| crystal | symmetry | system | method | cell volume per atom [Å^3/atom] |
|---|---|---|---|---|
| C18H8O2S2 | P21/c | - | r2SCAN+rVV10 | 10.3 |
| Ag$_3$Pt | Pm$\bar{3}$m | +1% uniaxial deformation along [001] | HISS | 16.9 |
| RhNiCdO$_4$ | Imma | - | r2SCAN+U | 11.8 |
| ZnNi$_2$CoN | P4/mmm | - | r2SCAN meta-GGA | 10.4 |